STaTe (P2_1/m, no. 11) by r²SCAN -> cell volume 148.9 Å³, number of atoms in the cell 6
SSeW (Cm, no. 8) by GFN1-xTB (tight binding) -> cell volume (Z = 8) 429.5 Å³
As2Ga3InN2 (Pm, no. 6) by PET-OMat-S (machine-learned potential) -> cell volume 145.4 Å³, number of formula units Z 1, volume per atom 18.17 Å³
Cl3Sn (C2/m, no. 12) by LDA -> cell volume 484.4 Å³, number of atoms in the cell 16
CdSe2Te2Zn3 (Pm, no. 6) by PBEsol -> cell volume (8 atoms) 212.5 Å³, volume per atom 26.57 Å³
Be3Hg2S2Te3 (Imm2, no. 44) by HSE06 -> cell volume (20 atoms) 467.4 Å³
GaLa3N (Imma, no. 74) by r2SCAN+rVV10 -> cell volume 513.0 Å³, number of formula units Z 4, volume per atom 25.65 Å³
O6Si2Ti (C2, no. 5) by PBE -> cell volume (18 atoms) 276.8 Å³
HfN6Sc5 (C2/m, no. 12) by PBEsol -> cell volume (Z = 2) 268.3 Å³
Pb3Y (Pm-3m, no. 221) by r²SCAN -> cell volume (Z = 1) 114.7 Å³, volume per atom 28.67 Å³
SnSi3 (P3m1) by GFN1-xTB (tight binding) -> cell volume (4 atoms) 96.50 Å³
Ga7N10Zr3 (R3m, no. 160) by r²SCAN -> cell volume (hexagonal axes, 60 atoms) 703.2 Å³